Calculated properties

Calculations on holes in the valence band of thallium bismuth sulfide (TlBiS₂) (R3̄m) with r²SCAN + SOC (remark: The undoped crystal's own electrons and holes change the coefficient by 10 μV/K or more up to 10¹⁸ per cm³ at 300 K, up to 10¹⁹ at 600 K and up to 10¹⁹ at 900 K, and the second set's often at heavier doping and lower temperature too. Those values, of which some even have their sign reversed, hang on the gap, and on giving electrons and holes the same relaxation time. r2SCAN usually makes a gap too narrow. HSE06 gives these bands a gap of 0.27 eV) yield a maximum S²σ/τ at room temperature of 12 ×10¹⁰ W/(m K² s), a maximum S²σ/τ at 600 K of 46 ×10¹⁰ W/(m K² s) and a maximum S²σ/τ at 900 K of 85 ×10¹⁰ W/(m K² s).
With HSE06 + SOC, we obtain for mobile electrons in Ba₂Ag₂TeSF₂ (P4mm) a maximum S²σ/τ at room temperature of 2.3 ×10¹⁰ W/(m K² s), a maximum S²σ/τ at 600 K of 6.2 ×10¹⁰ W/(m K² s) and a maximum S²σ/τ at 900 K of 10 ×10¹⁰ W/(m K² s).
Calculations on holes in the valence band of cesium tin(IV) iodide (Cs₂SnI₆) (Fm3̄m) with HSE06 + SOC yield a largest ratio of power factor to scattering time at room temperature with a thermopower of at least 100 μV/K in magnitude of 7.0 ×10¹⁰ W/(m K² s).
Calculations on mobile electrons in Li₂Si (R3̄m) with r²SCAN + SOC (remark: The undoped crystal's own electrons and holes change the coefficient by 10 μV/K or more up to 10²¹ per cm³ at 300 K, up to 10²¹ at 600 K and up to 10²¹ at 900 K, and the second set's often at heavier doping and lower temperature too. Those values hang on the overlap, and on giving electrons and holes the same relaxation time. r2SCAN can close a real gap. HSE06 gives these bands no gap) yield a maximum S²σ/τ at room temperature of 0.27 ×10¹⁰ W/(m K² s), a maximum S²σ/τ at 600 K of 1.0 ×10¹⁰ W/(m K² s) and a maximum S²σ/τ at 900 K of 2.1 ×10¹⁰ W/(m K² s).